BiAgCa [P6$_3$mc, #186] by r²SCAN+rVV10 -> unit cell volume 156.5 Å³, number of formula units Z 2, volume per atom 26.09 Å³
VCuN$_2$ [R$\bar{3}$m, #166] by LDA -> unit cell volume (hexagonal axes, 12 atoms) 104.5 Å³, volume per atom 8.708 Å³
CdBa [Pm$\bar{3}$m, #221] by RPBE -> unit cell volume (2 atoms) 82.75 Å³
AlLiC [P6$_3$/mmc, #194] by PBEsol -> unit cell volume 69.91 Å³, number of formula units Z 2